Simulation summary

UCeRb2S4 (P2/m, #10) | r2SCAN+rVV10 | atomic volume: 29.1 Å3/atom